Simulation summary

[r²SCAN] EuCu5 (P6/mmm): total spin moment = 7.24 μB per formula unit
[r2SCAN+rVV10] Ta7InTe2 (P4/mmm): net magnetic moment = 0.00 μB per formula unit
[r2SCAN+rVV10] PbSiTeO6 (P312): net moment = 0.00 μB/formula unit
[r²SCAN] Zr3ZnN (Cmcm): magnetic moment = 0.00 μB/formula unit
[r2SCAN+rVV10] BaLa2PdO5 (P4/mbm): net magnetic moment = 0.00 μB per formula unit
[r²SCAN] Sc5Si2Sb (I4/mcm): net moment = 2.25 μB per formula unit
[GGA-PBEsol] Li6Zr2Pt4Cd3 (I4/mmm): net magnetic moment = 0.00 μB per formula unit
[r²SCAN] Na2CdSi (P63/mmc): total magnetic moment = 0.00 μB per formula unit
[r²SCAN] Lu2Fe2P2N (C2/m) (remark: the magnetic order is undecided): total magnetic moment per formula unit = 6.27 μB
[GGA-PBE] TaMo2B6 (P6/mmm): net moment = 0.00 μB/formula unit
[PBEsol+U] Ba2ZrMnO6 (Fm-3m) (remark: not the ground state): magnetic moment = 3.02 μB per formula unit
[GGA-PBEsol] Mg4CuO5 (I4/m): total magnetic moment = 0.28 μB/formula unit
[r²SCAN] CsY4Th3As6Te2 (R-3m): net magnetic moment = 0.00 μB per formula unit
[r2SCAN+rVV10] KGaGe (P6_3/mmc): net moment per formula unit = 0.00 μB
[r²SCAN] FeRh3Ir6 (P2_1/m): magnetic moment = 0.00 μB per formula unit
[r2SCAN+rVV10] CrO2H (R-3m): total spin moment = 0.00 μB/formula unit
[r²SCAN] KBi2 (P6_3/mmc): total spin moment = 0.00 μB/formula unit
[r2SCAN+rVV10] Cu3SbI6 (P31m): net moment = 0.00 μB per formula unit
[GGA-PBEsol] MnPtSb (P4_2/mmc) (remark: another spin order may be lower): magnetic moment per formula unit = 4.39 μB
[r2SCAN+rVV10] LaBi2O4Cl (P4/mmm): net moment = 0.00 μB per formula unit
[LDA] NiS (Fm-3m): magnetic moment = 0.00 μB/formula unit
[r²SCAN] Cs2Gd4Cu4S9 (C2/m): total magnetic moment per formula unit = 0.00 μB
[r2SCAN+rVV10] CeNi3 (Pm-3m): total magnetic moment = 0.00 μB/formula unit
[GGA-PBE] HfZrNiGe4 (Cmcm): total magnetic moment = 0.00 μB per formula unit
[r2SCAN+U] SrV4O10 (Cm): magnetic moment = 2.00 μB per formula unit
[r²SCAN] Li3SmSb2 (P-3m1) (remark: 4f moments left out): magnetic moment = 0.00 μB/formula unit
[r²SCAN] VZrCN (P3m1) (remark: another spin order may be lower): net magnetic moment = 1.16 μB/formula unit
[r2SCAN+U] Rb8Mn4F19 (Pm-3m): total spin moment = 7.00 μB per formula unit
[r²SCAN] Sc3Ni4Sn3 (P3m1): total magnetic moment = 0.00 μB/formula unit
[r²SCAN] Cs3VCr2F12 (Amm2) (remark: another spin order may be lower): net magnetic moment per formula unit = 8.00 μB
[r2SCAN+D4] matlockite-type BiOCl: magnetic moment = 0.00 μB per formula unit
[GGA-PBEsol] CaEu2La3Zn3In3 (Imm2) (remark: another spin order may be lower): net moment per formula unit = 14.64 μB